formula; symmetry; theory; result
Ra2Fe2OSe2F2; #139; r2SCAN meta-GGA; "conduction-band density-of-states effective mass 14 mₑ; NC (300 K) 1.3e+21 per cm³; spacing of the two lowest conduction bands in the spin channel of the CBM 0.51 eV; hole eff. mass 7.1 mₑ; mh* (DOS) 7.8 mₑ; Nv at room temperature 5.4e+20 per cm³"
Ba2TeO5; #5; r2SCAN meta-GGA; "Fröhlich polaron constant α of conduction electrons 2.99; polaron binding energy for electrons 134 meV; polaron mass for electrons 1.1 mₑ; αh 7.86; average ħω_LO 43 meV"
Y4PTe2Se; #10; r2SCAN+rVV10; "real part of the dielectric function at 633 nm 0.68; imaginary permittivity ε″ at 633 nm 6.4"
TlGaP4O12; #12; r2SCAN meta-GGA; "thallium electric field gradient (Vzz) 5.02 ×10²¹ V/m²; Tl quadrupolar asymmetry parameter ηQ 0.70; gallium electric field gradient (Vzz) -3.00 ×10²¹ V/m²; Ga quadrupolar asymmetry parameter ηQ 0.64; abs(CQ) for Ga 12.4 MHz; position of the highest-frequency peak in the gallium NQR spectrum 6.61 MHz"